{"compound": "hcp cadmium", "space_group": "#194", "method": "vdW-DF-cx, Reuss's bound, as under hydrostatic pressure", "bulk modulus [GPa]": 50, "experiment": "bulk modulus 47.1 GPa"}
{"compound": "NaMgBN2", "space_group": "#119", "system": "under uniaxial strain of -2.25% in the [001] direction", "method": "MVS", "calculated smallest direct gap [eV]": 3.503}
{"compound": "gallium tantalate", "space_group": "#65", "system": "conduction-band electrons", "method": "HSE06 + SOC", "Seebeck coefficient at 900 K (doping 1e+18 per cm³) [μV/K]": -620, "Seebeck coefficient at 900 K (doping 1e+19 per cm³) [μV/K]": -423, "Seebeck coefficient at 900 K (doping 1e+20 per cm³) [μV/K]": -235, "Seebeck coefficient at 900 K (doping 1e+21 per cm³) [μV/K]": -104}
{"compound": "Ia-3d Y3Al5O12(110) on I4/mcm SrS2(112)", "method": "r2SCAN+rVV10 with HSE06 band edges", "valence offset (film less substrate) [eV]": -3.39, "conduction offset (film less substrate) [eV]": 0.481}